Calculated properties

MgPb2SnTe4 (P2/m) was studied in PET-MAD-S 1.6 (machine-learned potential), where its unit cell volume (Z = 1) equals 258.1 Å³.
Hg2Pb2SSeTe2 (Cmm2) was studied in r2SCAN, where its unit cell volume equals 583.8 Å³ and its number of formula units Z equals 2.
Within AM05, MnPdGe (P-62m) is found to have a unit cell volume (9 atoms) of 127.8 Å³.
Within r2SCAN, YNb3C3 (C2/m) is found to have a unit cell volume of 1171 Å³, a number of atoms in the cell of 84 and a volume per atom of 13.94 Å³.
Within BEEF-vdW, AgGaSn (Fmmm) is found to have a unit cell volume (24 atoms) of 551.6 Å³ and a volume per atom of 22.98 Å³.
Within PBEsol, BiCd2Li4Mg2Sb3 (Fmm2) is found to have a unit cell volume of 1176 Å³, a number of atoms in the cell of 48 and a volume per atom of 24.50 Å³.
Within PBEsol, indium antimonide (Immm) is found to have a unit cell volume of 106.7 Å³ and a number of atoms in the cell of 4.
AsBr3K (C2/m) was studied in r2SCAN+rVV10, where its unit cell volume (Z = 4) equals 754.4 Å³.
CTiW (I41md) was studied in r2SCAN-L, where its unit cell volume (Z = 8) equals 301.5 Å³ and its volume per atom equals 12.56 Å³.
Within Stillinger-Weber (force field), Cd6S5Te (R3) is found to have a unit cell volume (hexagonal axes) of 943.6 Å³ and a number of formula units Z of 3.
monoclinic potassium ytterbium tungstate was studied in r2SCAN, where its unit cell volume (48 atoms) equals 619.7 Å³.
Mg4PdCu2 (R-3m) was studied in BEEF-vdW, where its unit cell volume (hexagonal axes) equals 379.8 Å³ and its number of atoms in the cell equals 21.